Simulation summary

| Compound | Space group | Functional | Remark | Result |
|---|---|---|---|---|
| W₂Mo | P4/mmm, #123 | MACE-MPA-0 (machine-learned potential) | - | cell volume 95.40 Å³; number of atoms in the cell 6 |
| Nb₄W₅ | I4/mmm, #139 | DFT (r2SCAN) | - | volume of the unit cell (Z = 2) 300.4 Å³ |
| Zn₂SnSiSb₂P₂ | P1, #1 | MS-B86bl | - | unit cell volume 199.5 Å³; number of formula units Z 1 |
| Mg₃₁Ru₃₂SiP₃₂ | Cm, #8 | DFT (PBEsol) | - | volume of the unit cell (Z = 2) 2771 Å³; volume per atom 14.43 Å³ |
| pyrochlore Cd₂Ta₂O₇ | - | DFT (PBEsol) | - | unit cell volume 1123 Å³; number of formula units Z 8; volume per atom 12.76 Å³ |
| CaMg₂NAs | P4/mmm, #123 | hybrid DFT (HSE06) | - | volume of the conventional unit cell (Z = 1) 85.18 Å³ |
| Mg₂HgIn₂Ga | Pm, #6 | MACE-MPA-0 (machine-learned potential) | - | cell volume V 276.2 Å³; number of atoms in the cell 12 |
| Ba₂ZrTiO₆ | P4mm, #99 | rigid-ion Morse (force field) | doubtful | cell volume (10 atoms) 137.7 Å³ |
| CoPtSi₂ | P2₁, #4 | DFT (PBEsol) | - | unit-cell volume 99.47 Å³; number of formula units Z 2 |
| WCu₂Ni | I4/mmm, #139 | DFT (r2SCAN) | - | cell volume 97.94 Å³; number of formula units Z 2 |
| Pb₂Hg₄S₃Te₃ | P3m1, #156 | PET-MAD-S 1.6 (machine-learned potential) | - | cell volume (12 atoms) 407.6 Å³ |
| ZnGeAs₂ | P4̄m2, #115 | rev-vdW-DF2 | - | conventional cell volume (4 atoms) 92.12 Å³ |
| Mn6GeSn | Pm-3 | DFT (PBEsol) | - | volume of the conventional unit cell 96.71 Å³; number of formula units Z 1 |
| GdPtCu₂Zn₂ | Cm, #8 | r²SCAN+rVV10 | - | unit cell volume (Z = 2) 187.1 Å³; volume per atom 15.59 Å³ |
| HfRu₄VN₆ | P3m1, #156 | DFT (PBEsol) | - | cell volume V 118.1 Å³; number of formula units Z 1 |
| AgSbF₆ | R3̄, #148 | DFT (r2SCAN) | - | unit-cell volume (hexagonal axes) 379.2 Å³; number of formula units Z 3 |
| Y₂Zr₂Zn₃Cd | I4mm, #107 | PET-MAD-S 1.6 (machine-learned potential) | - | unit cell volume (16 atoms) 340.7 Å³; volume per atom 21.29 Å³ |
| MnSc₂HfSe₆ | P31c, #159 | r²SCAN+rVV10 | - | conventional cell volume 473.0 Å³; number of formula units Z 2 |
| K₂ScBiTe₄ | P2/m, #10 | PET-MAD-S 1.6 (machine-learned potential) | - | unit cell volume (8 atoms) 279.6 Å³; volume per atom 34.95 Å³ |
| Hf2B | R-3m | DFT (PBEsol) | - | cell volume V (hexagonal axes, 18 atoms) 284.7 Å³; volume per atom 15.82 Å³ |
| GeSi₃ | I4̄2d, #122 | DFT (r2SCAN) | - | volume of the unit cell 331.6 Å³; number of formula units Z 4 |
| RbNdS₂ | R3̄m, #166 | r²SCAN+rVV10 | - | unit cell volume (hexagonal axes) 349.1 Å³; number of formula units Z 3 |
| MnNbZn4 | F-43m | PET-OMat-S (machine-learned potential) | - | volume of the unit cell 352.6 Å³; number of formula units Z 4 |
| BaPdSi₃ | I4mm, #107 | MACE-MPA-0 (machine-learned potential) | - | volume of the unit cell (Z = 2) 202.3 Å³ |
| antifluorite Rb2O | Fm-3m | DFT (PBEsol) | - | conventional cell volume (12 atoms) 299.3 Å³ |
| Ba₂SnPbTi₄O₁₂ | Amm2, #38 | DFT (PBE) | - | conventional cell volume 577.3 Å³; number of atoms in the cell 40 |
| ordered ZnSe₀.₂Te₀.₈ | Cm, #8 | DFT (r2SCAN) | - | volume of the unit cell (20 atoms) 546.3 Å³ |
| Sr | Fm3̄m, #225 | MACE-MPA-0 (machine-learned potential) | - | unit cell volume (4 atoms) 219.2 Å³ |
| Sr2ZrO3 | Immm | DFT (r2SCAN) | - | volume of the conventional unit cell 202.2 Å³; number of formula units Z 2; volume per atom 16.85 Å³ |
| LaWRe | Imma | DFT (r2SCAN) | - | volume of the conventional unit cell 245.9 Å³; number of formula units Z 4; volume per atom 20.49 Å³ |
| CaTiO₂Te | P3m1, #156 | DFT (PBE) | - | conventional cell volume 83.80 Å³; number of formula units Z 1; volume per atom 16.76 Å³ |
| TiGeSi | C2/c, #15 | DFT (PBEsol) | - | unit cell volume (12 atoms) 175.7 Å³ |